DFT results

rVV10 predicts that Ge1 S1 Sb2 Te3 (R3m) has an average volume per atom of 31 Å^3/atom.
r2SCAN+rVV10 predicts that Ge1 Li4 Pd2 Te1 (P-4m2) has a theoretical density of 6.09 g/cm3, a decomposition energy ΔEd (compound minus competing phases) of 130 meV per atom, an E_coh of 3.40 eV atom⁻¹ and a DOS(EF) of 0.24 per eV per atom.
DFT-r2SCAN predicts that Al2 Ir1 Pt1 Sr1 (P4/nmm) has a Vzz(Sr) of -0.32 ×10²¹ V/m², an electric field gradient asymmetry η at the strontium nucleus of 0.00, a magnitude of CQ(Sr) of 2.38 MHz and a max. NQR freq. (Sr) of 0.396 MHz.
r2SCAN+rVV10 and r2SCAN predicts that Mg1 Se2 Zn1 (R3m) has an average LO phonon energy of 35 meV.
DFT-r2SCAN predicts that B3 Ba5 Cl1 O9 (C2221) has an average atomic basin volume of barium from Bader analysis of 24.5 Å3, an average atomic basin volume of boron from Bader analysis of 1.8 Å3, an average atomic basin volume of oxygen from Bader analysis of 16.7 Å3 and an average atomic basin volume of chlorine from Bader analysis of 30.5 Å3.
DFT-r2SCAN gives B6 Br1 Cs3 H12 Se4 (P63mc) a B0 of 12 GPa.
DFT-r2SCAN predicts that Hf1 Ir1 Ru1 Sc1 (F-43m) has an average volume per atom of 17 Å^3/atom.
DFT-PBEsol predicts that Au1 B1 S2 (P21) has a theoretical density of 6.481 g/cm3, an average nearest-neighbor distance of 1.951 angstrom, a length of lattice vector a of 4.299 angstrom, a b lattice parameter of 4.700 angstrom and a β (conventional cell) of 92.30 deg.
DFT-r2SCAN predicts that Fe1 V2 (P-3m1) has a logarithmic volume derivative of the magnetic moment of 3.39 and a hydrostatic bulk modulus of 116 GPa.
r2SCAN+SOC predicts that electrons in Bi2O2Se (C2/c) (remark: The undoped crystal's own electrons and holes change the coefficient by 10 μV/K or more up to 10¹⁸ per cm³ at 900 K, and the second set's often at heavier doping and lower temperature too. Those values hang on the gap, and on giving electrons and holes the same relaxation time. r2SCAN usually makes a gap too narrow. HSE06 gives these bands a gap of 1.41 eV) has a thermoelectric power at 900 K and a carrier density of 1e+18 cm⁻³ of -563 μV K⁻¹, a thermoelectric power at 900 K and a carrier density of 1e+19 cm⁻³ of -389 μV K⁻¹, a thermoelectric power at 900 K and a carrier density of 1e+20 cm⁻³ of -202 μV K⁻¹ and a thermoelectric power at 900 K and a carrier density of 1e+21 cm⁻³ of -71 μV K⁻¹.
r2SCAN+rVV10 gives Er1 K3 S6 Sm2 (C2/m) an average volume per atom of 26 Å^3/atom.
DFT-r2SCAN gives Cr4 Cu3 Te8 (Imm2) an average volume per atom of 24 Å^3/atom.
DFT-r2SCAN predicts that Al5 Co4 Pt1 (P4/mmm) has a modulus of rigidity of 108 GPa, an E of 272 GPa, a Poisson ratio of 0.25, a theoretical density of 7.80 g/cm3, a hydrostatic bulk modulus of 184 GPa and a universal elastic anisotropy index of 0.47.
DFT-r2SCAN predicts that ν-SmBO3 has an elastic tensor component C11 of 256 GPa, an elastic tensor component C12 of 91.3 GPa, an elastic tensor component C13 of 74.9 GPa, an elastic tensor component C22 of 245 GPa, an elastic tensor component C23 of 51.7 GPa and an elastic tensor component C33 of 241 GPa.
r2SCAN+rVV10 predicts that Ga1 O8 Pt3 (R-3m) has a volume-specific absorption cross-section σ_abs/V of a small sphere in H₂O (400–700 nm) of 2.6 μm²/μm³ and a volume-specific absorption cross-section σ_abs/V of a small sphere in H₂O (700–1350 nm) of 3.8 μm²/μm³.
DFT-r2SCAN gives RuO3 (R-3c) a theoretical density of 5.65 g/cm3, an E_coh of 4.48 eV atom⁻¹ and a DOS(EF) of 0.441 per eV per atom.
DFT-r2SCAN predicts that Ca1 Ge2 La1 Pd1 (C2/m) has a Fermi-level density of states of 0.41 per eV per atom.
DFT-r2SCAN predicts that Ca5 Ga6 O14 (Cmc21) has a 1D u_rms(Ca) at 298 K of 0.094 angstrom, a 1D u_rms(Ga) at 298 K of 0.075 angstrom and a 1D u_rms(O) at 298 K of 0.096 angstrom.
DFT-r2SCAN predicts that B1 Ca2 Ni6 P1 (R-3m) has an orbital-resolved DOS at EF for Ca 3d (eV⁻¹ per Ca atom) of 0.20, an orbital-resolved DOS at EF for Ni 3d (eV⁻¹ per Ni atom) of 0.69, an orbital-resolved DOS at EF for B 2p (eV⁻¹ per B atom) of 0.22 and an orbital-resolved DOS at EF for P 3p (eV⁻¹ per P atom) of 0.45.
DFT-r2SCAN predicts that Al3 Au8 Cu2 (Cmmm) has a computed band gap of 0.0 eV.
DFT-r2SCAN gives Au2 Ba5 O8 (I4/mmm) (at 600 K) an upper cut-off frequency enclosing 50% of the integrated spectral thermal conductivity κ(ω) for 100 nm grains of 65 1/cm and an upper cut-off frequency enclosing 90% of the integrated spectral thermal conductivity κ(ω) for 100 nm grains of 376 1/cm.
DFT-r2SCAN predicts that Ba1 La2 O14 Te5 (C2/c) has a bulk-to-shear modulus ratio of 1.79, a vl of 3.85 km s⁻¹, a speed of sound (transverse waves) of 2.18 km s⁻¹, a vm of 2.42 km s⁻¹, a Debye temperature of 282 K and a minimal lattice thermal conductivity (k_min) of 0.70 W/(m K).
r2SCAN+rVV10 gives a random substitutional alloy of As1.917Ni0.083Se3 (P21/c) an energy of mixing of 20.0 meV per atom, an interaction parameter Ω of 1.253 eV per shared site, a net spin magnetic moment per atom of 0.02 μB per atom, a theoretical density of 4.98 g/cm3 and a V/V_Vegard − 1 of -0.4 %.
r2SCAN+D3(BJ) gives a Nb_Ta center in Pt2 Se6 Ta1 (P-3m1) (1 in 4) a length of lattice vector a of 3.644 angstrom, a c lattice constant of 17.25 angstrom, an average distance from the dopant site to its 6 nearest neighbors of 2.637 angstrom and a relative change in volume per atom of -0.037 %.
DFT-r2SCAN gives Ni3 Pd5 (P4/mmm) a logarithmic volume derivative of the magnetic moment of 0.28 and a hydrostatic bulk modulus of 187 GPa.
DFT-HSE06 gives Cu1 Nb1 Rh2 Ti1 (Ama2) an electronic DOS in a window of about ±0.4 eV centered on the Fermi energy of 0.524 states/eV per atom.
r2SCAN+rVV10 predicts that Te4 Th1 Tl4 (C2/m) (at 300 K) has a lattice component of thermal conductivity (κl) of 0.44 W/(m K), an isotope-pure lattice thermal conductivity (LTC) of 0.44 W/(m K), a lattice thermal conductivity κL for 100 nm grains of 0.37 W/(m K), a thermal diffusivity α (lattice only) of 0.39 mm²/s, a volumetric heat capacity at constant volume of 1.13 MJ/(m³ K) and a heat-capacity-weighted mean anharmonic linewidth relative to frequency (%) of 5.5.
DFT-r2SCAN gives As3 Ge1 Zr2 (P-4m2) a mean energy of the filled arsenic 4s states measured from the Fermi level of -10.89 eV, a 4p-projected electron count per As site in the occupied bands of 3.6 and a mean energy of the filled arsenic 4p states measured from the Fermi level of -2.99 eV.
r2SCAN+rVV10 gives Mg2 Se1 Te1 (P3m1) an elastic tensor component C11 of 64.3 GPa, an elastic tensor component C12 of 35.8 GPa, an elastic tensor component C13 of 30.3 GPa, an elastic tensor component C33 of 68.3 GPa, an elastic tensor component C44 of 12.7 GPa and an elastic tensor component C14 of -1.0 GPa.
DFT-r2SCAN gives Cu2 K1 Nb1 Se4(010) (Ama2) a surface energy per unit area of 0.1 J m⁻².
DFT-r2SCAN gives Tm2NiAs2 (P63/mmc) an elastic tensor component C11 of 189 GPa, an elastic tensor component C12 of 89.2 GPa, an elastic tensor component C13 of 69.1 GPa, an elastic tensor component C33 of 145 GPa and an elastic tensor component C44 of 66.0 GPa.
r2SCAN+rVV10 with HSE06 band edges gives Pn-3m Cu2O(110) on P4mm BaTiO3(100) a ΔEv (Cu2O relative to BaTiO3) of 2.17 eV and a ΔEc (Cu2O relative to BaTiO3) of 0.841 eV.